Computed values

We ran r²SCAN on LiCoTaSe4 in R3m, No. 160 and found that its total magnetic moment is 0.00 μB per formula unit.
We ran vdW-DF-cx on MnHfO2Br2 in Cmm2, No. 35 and found that its total magnetic moment is 0.00 μB per formula unit.
When pentalithium aluminate (Li5AlO4) in P-4m2, No. 115 is calculated with r²SCAN, the total magnetic moment is 0.00 μB per formula unit.
When Ti3Sn2C2 in R-3m is calculated with r²SCAN, the total magnetic moment is 0.00 μB per formula unit.
We ran r²SCAN+rVV10 on ScInTe2 in I4/mcm, No. 140 and found that its total magnetic moment is 0.00 μB per formula unit.
When ThGeH in P-6m2, No. 187 is calculated with PBE, the total magnetic moment is 0.00 μB per formula unit.
We ran r²SCAN+U on CsK2PuO5 in Immm and found that its total magnetic moment is 0.00 μB per formula unit.
When copper metastannate (CuSnO3) in C2/m, No. 12 is calculated with rSCAN (remark: another spin order may be lower), the total magnetic moment is 1.0 μB per formula unit.
When TaRhP2 in P63/mmc, No. 194 is calculated with r²SCAN, the total magnetic moment is 0.00 μB per formula unit.
We ran r²SCAN on Cs2K4Zn2O5 in P42/mnm and found that its total magnetic moment is 0.00 μB per formula unit.
We ran r²SCAN on Na2Cu2MgZnTe4 in P21/m, No. 11 and found that its total magnetic moment is 0.00 μB per formula unit.
We ran HSE06 on La3AsO7 in Cmcm, No. 63 and found that its total magnetic moment is 0.00 μB per formula unit.